First-principles data

According to rigid-ion Morse (force field), Mn₂SiO₄ (Fd3̄m, cubic) (remark: not the ground state) has a conventional cell volume (Z = 8) of 591.3 Å³. At the r2SCAN level, Sc4HfN4 (R-3m) shows a unit cell volume (hexagonal axes) of 348.8 Å³ and a number of atoms in the cell of 27. According to r2SCAN, Sr₃Cu₂Fe₂O₅S₂ (I4/mmm, tetragonal) has a unit cell volume (28 atoms) of 402.9 Å³ and a volume per atom of 14.39 Å³. At the r2SCAN level, Sc₃GaAl₃Ge₂ (P6̄2m, hexagonal) shows a cell volume V (9 atoms) of 159.8 Å³ and a volume per atom of 17.75 Å³. According to HSE06, Co₃Ge (Pm3̄m, cubic) (remark: doubtful) has a conventional cell volume (Z = 1) of 49.04 Å³ and a volume per atom of 12.26 Å³. According to r2SCAN, La₂NCl₃ (Ibam, orthorhombic) has a unit cell volume (24 atoms) of 592.8 Å³. At the r2SCAN level, Li₃Ni₃In₂ (Pn3̄m, cubic) shows a cell volume (16 atoms) of 219.8 Å³ and a volume per atom of 13.74 Å³. According to r²SCAN+rVV10, TiZrSnSe6 (R3) has a unit cell volume (hexagonal axes, 27 atoms) of 674.3 Å³ and a volume per atom of 24.98 Å³. At the PBEsol level, ZnNiO₂ (R3̄m, rhombohedral) shows a conventional cell volume (hexagonal axes) of 111.8 Å³ and a number of atoms in the cell of 12. At the r2SCAN level, Sc₃Pt₅ (Cmmm, orthorhombic) shows a conventional cell volume (16 atoms) of 267.2 Å³. At the r²SCAN+SOC level, ZrTiSn (P4/nmm, tetragonal) shows a volume of the unit cell (6 atoms) of 125.7 Å³. At the LDA level, Y2PS (P4/mmm) shows a cell volume V of 82.46 Å³ and a number of atoms in the cell of 4. According to r2SCAN, CaLaAgS₃ (P2₁/m, monoclinic) has a unit cell volume of 282.5 Å³ and a number of atoms in the cell of 12. According to r2SCAN, Mg₂(OH)₃Cl (Pnma, orthorhombic) has a cell volume of 393.5 Å³ and a number of formula units Z of 4. At the r²SCANh level, GaP shows a volume of the conventional unit cell (Z = 4) of 161.5 Å³ and a volume per atom of 20.19 Å³. At the r²SCANh level, LaAu₂Ge₂ (I4/mmm, tetragonal) shows a cell volume of 209.1 Å³ and a number of atoms in the cell of 10. At the HSE06 level, In₂Al₃N₅ (C2, monoclinic) shows a volume of the unit cell of 243.2 Å³ and a number of atoms in the cell of 20. At the r2SCAN level, BAl₆P₆As (R3m, rhombohedral) shows a volume of the unit cell (hexagonal axes) of 826.5 Å³, a number of atoms in the cell of 42 and a volume per atom of 19.68 Å³. According to rev-vdW-DF2, YZnPTe (R3̄m, rhombohedral) has a unit-cell volume (hexagonal axes, Z = 6) of 599.6 Å³. According to HSE06, MgIrRuMnC (Pmmm, orthorhombic) (remark: not the ground state) has a unit cell volume of 66.18 Å³, a number of formula units Z of 1 and a volume per atom of 13.24 Å³. At the PBEsol level, RuPt (P4/mmm) shows a unit-cell volume (Z = 1) of 28.26 Å³. At the r2SCAN level, HfWN (P31m, trigonal) shows a volume of the unit cell of 121.0 Å³ and a number of formula units Z of 3. At the PBE+U level, FeNiSi₂O₆ (C2/c, monoclinic) shows a volume of the unit cell (Z = 4) of 430.0 Å³ and a volume per atom of 10.75 Å³. At the LAK level, ScRhCuAl (F-43m) shows a unit cell volume of 247.1 Å³ and a number of atoms in the cell of 16.